According to r2SCAN meta-GGA, Nb₃O₇F (No. 65) has a mean Bader atomic volume of niobium of 9.2 Å3, a mean Bader atomic volume of oxygen of 15.7 Å3 and a mean Bader atomic volume of fluorine of 13.7 Å3.

At the r2SCAN meta-GGA level, Y₅ScIn₆ intermetallic (No. 71) shows a mean Bader atomic volume of yttrium of 18.5 Å3, a mean Bader atomic volume of scandium of 14.3 Å3 and a mean Bader atomic volume of indium of 33.8 Å3.

According to r²SCAN+rVV10, C₁₁H₁₂N₄S₂ (No. 2) has a mean Bader atomic volume of carbon of 9.9 Å3, a mean Bader atomic volume of hydrogen of 6.3 Å3, a mean Bader atomic volume of nitrogen of 13.0 Å3 and a mean Bader atomic volume of sulfur of 26.9 Å3.

According to r²SCAN+rVV10, C12H14CaN4O8 (C2/c) has a mean Bader atomic volume of calcium of 11.6 Å3, a mean Bader atomic volume of carbon of 9.8 Å3, a mean Bader atomic volume of oxygen of 15.6 Å3, a mean Bader atomic volume of nitrogen of 10.5 Å3 and a mean Bader atomic volume of hydrogen of 5.7 Å3.

According to r2SCAN meta-GGA, Ca6LaZn2 (C2/m) has a mean Bader atomic volume of calcium of 26.9 Å3, a mean Bader atomic volume of lanthanum of 41.1 Å3 and a mean Bader atomic volume of zinc of 53.9 Å3.

At the r2SCAN meta-GGA level, NASICON-type SrZr₄(PO₄)₆ shows a mean Bader atomic volume of strontium of 19.2 Å3, a mean Bader atomic volume of zirconium of 10.1 Å3, a mean Bader atomic volume of phosphorus of 2.7 Å3 and a mean Bader atomic volume of oxygen of 17.0 Å3.

According to r²SCAN+rVV10, C₃H₃NO₂S₂ (No. 14) has a mean Bader atomic volume of carbon of 10.0 Å3, a mean Bader atomic volume of hydrogen of 5.3 Å3, a mean Bader atomic volume of oxygen of 15.8 Å3, a mean Bader atomic volume of nitrogen of 7.7 Å3 and a mean Bader atomic volume of sulfur of 21.9 Å3.

According to r2SCAN meta-GGA, Cs3K2CeF9 (P-3m1) has a mean Bader atomic volume of cesium of 38.4 Å3, a mean Bader atomic volume of potassium of 18.4 Å3, a mean Bader atomic volume of cerium of 15.7 Å3 and a mean Bader atomic volume of fluorine of 18.5 Å3.

According to r2SCAN meta-GGA, Sc₄As₂TeSe (No. 10) has a mean Bader atomic volume of scandium of 11.5 Å3, a mean Bader atomic volume of arsenic of 30.6 Å3, a mean Bader atomic volume of tellurium of 35.7 Å3 and a mean Bader atomic volume of selenium of 31.2 Å3.

At the r2SCAN meta-GGA level, the lanthanum hafnium fluoride LaHf₂F₁₁ (No. 72) shows a mean Bader atomic volume of lanthanum of 17.7 Å3, a mean Bader atomic volume of hafnium of 9.6 Å3 and a mean Bader atomic volume of fluorine of 15.0 Å3.

According to r2SCAN meta-GGA, Ti2IrIn (P4/mmm) has a mean Bader atomic volume of titanium of 11.1 Å3, a mean Bader atomic volume of iridium of 21.9 Å3 and a mean Bader atomic volume of indium of 24.3 Å3.

According to r²SCAN+rVV10, RbK₄CuO₂Se (No. 123) has a mean Bader atomic volume of rubidium of 25.8 Å3, a mean Bader atomic volume of potassium of 22.6 Å3, a mean Bader atomic volume of copper of 31.3 Å3, a mean Bader atomic volume of oxygen of 17.5 Å3 and a mean Bader atomic volume of selenium of 50.5 Å3.

At the r2SCAN meta-GGA level, the barium rhodium niobium oxide Ba₄Rh₃NbO₁₂ (No. 166) shows a mean Bader atomic volume of barium of 21.7 Å3, a mean Bader atomic volume of rhodium of 10.6 Å3, a mean Bader atomic volume of niobium of 8.9 Å3 and a mean Bader atomic volume of oxygen of 12.1 Å3.

According to r2SCAN meta-GGA, La3RhPt (P21/m) has a mean Bader atomic volume of lanthanum of 27.0 Å3, a mean Bader atomic volume of rhodium of 29.9 Å3 and a mean Bader atomic volume of platinum of 36.3 Å3.

According to r2SCAN meta-GGA, Sc6Ru5Sb (Immm) has a mean Bader atomic volume of scandium of 10.3 Å3, a mean Bader atomic volume of ruthenium of 23.6 Å3 and a mean Bader atomic volume of antimony of 27.0 Å3.

At the r2SCAN meta-GGA level, Co3B (Pnma) shows a mean Bader atomic volume of cobalt of 9.9 Å3 and a mean Bader atomic volume of boron of 7.3 Å3.

At the r2SCAN meta-GGA level, the samarium cobalt germanide SmCo₂Ge₂ (No. 139) shows a mean Bader atomic volume of samarium of 17.9 Å3, a mean Bader atomic volume of cobalt of 13.7 Å3 and a mean Bader atomic volume of germanium of 18.0 Å3.

According to r2SCAN meta-GGA, PtAg₁₅ intermetallic (No. 187) has a mean Bader atomic volume of platinum of 20.0 Å3 and a mean Bader atomic volume of silver of 16.9 Å3.

At the r2SCAN meta-GGA level, the magnesium zinc sulfide MgZnS₂ (No. 156) shows a mean Bader atomic volume of magnesium of 6.2 Å3, a mean Bader atomic volume of zinc of 13.6 Å3 and a mean Bader atomic volume of sulfur of 32.4 Å3.

According to r2SCAN meta-GGA, the barium lanthanum manganese sulfide BaLa₂MnS₅ (No. 140) has a mean Bader atomic volume of barium of 26.9 Å3, a mean Bader atomic volume of lanthanum of 20.4 Å3, a mean Bader atomic volume of manganese of 12.9 Å3 and a mean Bader atomic volume of sulfur of 28.3 Å3.

According to r2SCAN meta-GGA, La₂Co₄GeSi₃ (No. 99) has a mean Bader atomic volume of lanthanum of 20.3 Å3, a mean Bader atomic volume of cobalt of 14.0 Å3, a mean Bader atomic volume of germanium of 18.5 Å3 and a mean Bader atomic volume of silicon of 16.5 Å3.

According to r²SCAN+rVV10, the lithium indium hafnium chloride LiInHfCl₆ (No. 163) has a mean Bader atomic volume of lithium of 3.6 Å3, a mean Bader atomic volume of indium of 30.8 Å3, a mean Bader atomic volume of hafnium of 11.5 Å3 and a mean Bader atomic volume of chlorine of 32.5 Å3.

At the r2SCAN meta-GGA level, Ag₄SbSe₅ (No. 87) shows a mean Bader atomic volume of silver of 18.6 Å3, a mean Bader atomic volume of antimony of 19.8 Å3 and a mean Bader atomic volume of selenium of 24.7 Å3.

At the r2SCAN meta-GGA level, FeRu4Al5 (P4/mmm) shows a mean Bader atomic volume of iron of 16.1 Å3, a mean Bader atomic volume of ruthenium of 22.2 Å3 and a mean Bader atomic volume of aluminum of 5.4 Å3.

According to r2SCAN meta-GGA, YAsO₃ (No. 11) has a mean Bader atomic volume of yttrium of 12.7 Å3, a mean Bader atomic volume of arsenic of 11.7 Å3 and a mean Bader atomic volume of oxygen of 12.8 Å3.

At the r²SCAN+U level, the zinc manganese oxide ZnMn₃O₇ (No. 148) shows a mean Bader atomic volume of zinc of 10.6 Å3, a mean Bader atomic volume of manganese of 6.7 Å3 and a mean Bader atomic volume of oxygen of 12.4 Å3.

According to r2SCAN meta-GGA, the indium tin phosphide InSnP₁₄ (No. 62) has a mean Bader atomic volume of indium of 23.0 Å3, a mean Bader atomic volume of tin of 28.1 Å3 and a mean Bader atomic volume of phosphorus of 22.0 Å3.

At the r2SCAN meta-GGA level, NiRh₆Ir₅ intermetallic (No. 65) shows a mean Bader atomic volume of nickel of 10.4 Å3, a mean Bader atomic volume of rhodium of 13.2 Å3 and a mean Bader atomic volume of iridium of 15.0 Å3.

According to r2SCAN meta-GGA, Ca₂Pt intermetallic (No. 189) has a mean Bader atomic volume of calcium of 15.6 Å3 and a mean Bader atomic volume of platinum of 45.9 Å3.

According to r²SCAN+rVV10, the barium strontium arsenide BaSr₅As₄ (No. 12) has a mean Bader atomic volume of barium of 29.1 Å3, a mean Bader atomic volume of strontium of 22.2 Å3 and a mean Bader atomic volume of arsenic of 48.2 Å3.

According to r2SCAN meta-GGA, Cs₂Pb₃ intermetallic (No. 15) has a mean Bader atomic volume of cesium of 44.6 Å3 and a mean Bader atomic volume of lead of 47.3 Å3.

At the r2SCAN meta-GGA level, the silver gold oxide AgAuO₂ (No. 53) shows a mean Bader atomic volume of silver of 19.2 Å3, a mean Bader atomic volume of gold of 17.4 Å3 and a mean Bader atomic volume of oxygen of 11.0 Å3.